SnGe6Si (I-4) by GFN1-xTB (tight binding) → volume of the conventional unit cell 395.7 Å³, number of atoms in the cell 16, volume per atom 24.73 Å³
Gd4BiSbN4 (P4/mmm) by HSE06 → volume of the conventional unit cell 219.3 Å³, number of formula units Z 1, volume per atom 21.93 Å³
Ti2TaNbCo4Al4 (Cm) by PET-OMat-S (machine-learned potential) → volume of the conventional unit cell 338.5 Å³, number of formula units Z 2
Cs2KMnF6 (I4/mmm) by PBE → volume of the conventional unit cell (20 atoms) 390.8 Å³, volume per atom 19.54 Å³
HfSnO4 (C2/c) by PBEsol → volume of the conventional unit cell 270.7 Å³, number of formula units Z 4
ordered LiMg0.5Hg0.5As (P-4m2) by r²SCAN → volume of the conventional unit cell 120.9 Å³, number of atoms in the cell 6, volume per atom 20.15 Å³
Ta5Mo3 (R32) by PET-OMat-S (machine-learned potential) → volume of the conventional unit cell (hexagonal axes) 423.0 Å³, number of formula units Z 3
YScIn2N4 (C2/m) by PET-OMat-S+D3(BJ) (machine-learned potential) → volume of the conventional unit cell (16 atoms) 203.9 Å³
CsIn4I5 (I4/m) by PBEsol → volume of the conventional unit cell (20 atoms) 852.1 Å³, volume per atom 42.60 Å³
Be5Zn (F-43m) by r²SCAN → volume of the conventional unit cell 215.5 Å³, number of formula units Z 4
TmIrO4 (P2/c) by r²SCAN → volume of the conventional unit cell 145.7 Å³, number of atoms in the cell 12
L10 MnPt by r²SCAN → volume of the conventional unit cell (2 atoms) 29.42 Å³
NaGaSiO4 (I-4) by PBEsol → volume of the conventional unit cell (Z = 2) 190.3 Å³, volume per atom 13.59 Å³
AsO (P2_1/c) by r²SCAN+rVV10 → volume of the conventional unit cell 131.6 Å³, number of atoms in the cell 8
TaOsAgO6 (P312) by MACE-MPA-0 (machine-learned potential) → volume of the conventional unit cell 120.4 Å³, number of formula units Z 1
Sr2Zn3Ge (Pmm2) by PBEsol → volume of the conventional unit cell (6 atoms) 145.3 Å³